{"formula": "KTa0.75Nb0.25O3/Sr0.5Pb0.5SnO3 on Sr0.5Pb0.5SnO3(001)", "xc": "a dielectric-dependent hybrid+SOC", "Ev(KTa₀.₇₅Nb₀.₂₅O₃) - Ev(Sr₀.₅Pb₀.₅SnO₃) [eV]": -0.363, "theoretical energy gap of KTa₀.₇₅Nb₀.₂₅O₃ [eV]": 3.306, "theoretical energy gap of Sr₀.₅Pb₀.₅SnO₃ [eV]": 3.290}
{"formula": "tetragonal LaNiRhSbP", "sg": "P4/nmm", "xc": "r²SCAN", "n(Rh 4d) per atom summed over filled states": 8.3, "barycentre of the filled part of the Rh 4d band referenced to the Fermi energy [eV]": -3.16, "n(Sb 5s) per atom summed over filled states": 1.5, "barycentre of the filled part of the Sb 5s band referenced to the Fermi energy [eV]": -10.05, "n(Sb 5p) per atom summed over filled states": 3.6, "barycentre of the filled part of the Sb 5p band referenced to the Fermi energy [eV]": -3.58}
{"formula": "monoclinic Ag₃Rh(PO₄)₂", "sg": "C2/m", "case": "(001) surface, outermost layer a half-occupied layer of Ag, subsurface O, from the bulk band edges", "xc": "HSE06", "surface ionisation energy [eV]": 6.08}
{"formula": "rhombohedral ZnGaPS", "sg": "R3m", "xc": "r²SCAN", "remark": "without LO-TO splitting", "top zone-centre optical mode [cm⁻¹]": 375}
{"formula": "tetragonal ZrPd₃In₂", "sg": "P4/mmm", "xc": "r²SCAN", "imaginary part of the interband dielectric function at 0.5 eV": 36, "imaginary part of the interband dielectric function at 0.75 eV": 25, "imaginary part of the interband dielectric function at 1 eV": 28, "imaginary part of the interband dielectric function at 1.25 eV": 33, "imaginary part of the interband dielectric function at 1.5 eV": 31, "imaginary part of the interband dielectric function at 2 eV": 13}
{"formula": "rhombohedral Rb₃GeF₇", "sg": "R-3m", "xc": "r²SCAN", "energy separation ΔE to the next valence band [eV]": 0.00}
{"formula": "cubic Mo₃NiPtN", "sg": "P2₁3", "xc": "r²SCAN", "theoretical E_gap [eV]": 0.00}
{"formula": "tetragonal CdGeBi₂", "sg": "I-42d", "xc": "r2SCAN+SOC", "mean density of states in a window of roughly ±0.2 eV centred on EF [states/eV per atom]": 0.136}
{"formula": "tetragonal Hf₂ZrPd₃", "sg": "P4/mmm", "xc": "r²SCAN", "electric field gradient (EFG) Vzz at hafnium nuclei [×10²¹ V/m²]": 4.36, "ηQ(Hf)": 0.00, "magnitude of the Hf quadrupole coupling constant [MHz]": 356, "highest-frequency Hf NQR line [MHz]": 76.2, "electric field gradient (EFG) Vzz at zirconium nuclei [×10²¹ V/m²]": -1.63, "ηQ(Zr)": 0.00}
{"formula": "CuPd7Ag10", "sg": "P1", "case": "far pair", "xc": "r2SCAN+SOC", "remark": "doubtful: it includes the strain energy of another functional's geometry", "E_int of the pair (< 0 for attraction) [eV]": 0.081}
{"formula": "triclinic KNa(O₂)₃", "sg": "P-1", "xc": "r²SCAN", "magnetization M [μB per atom]": 0.00}
{"formula": "perovskite SrBiO₃(010) covered by C15 MgCu₂(110)", "xc": "r2SCAN+rVV10", "closest atomic contact across the interface [Å]": 1.91, "interface dipole [eV]": 0.124}
{"formula": "orthorhombic BaAl₄S₇", "sg": "Pmn2₁", "case": "vacancy on the Al sublattice (VAl), site 4b at 0.25 0.18 0.42, in the growth that favours it most", "xc": "r2SCAN with HSE06 band edges", "defect formation enthalpy with the Fermi energy at midgap [eV]": 1.25}
{"formula": "P4/mmm PdHg(101) on C2/c ZrMo2O8(20-1)", "xc": "r2SCAN+rVV10 with HSE06 band edges", "remark": "this method failed a lab check: a barrier's change between two metals on one substrate", "electron injection barrier [eV]": 0.34, "hole injection barrier [eV]": 3.99}
{"formula": "heidornite (Na₂Ca₃B₅O₈(SO₄)₂(OH)₂Cl)", "case": "vacancy on the Na sublattice (VNa), in the growth that favours it most", "xc": "r2SCAN with HSE06 band edges", "remark": "further charges may be stable", "energy of formation for net charge 0 with the electron chemical potential at the VBM [eV]": 1.60, "energy of formation for net charge -1 with the electron chemical potential at the VBM [eV]": 3.56}
{"formula": "monoclinic TiV₂SnS₈", "sg": "P2/m", "xc": "HSE06+D3(BJ)", "volume [A^3/atom]": 18.5}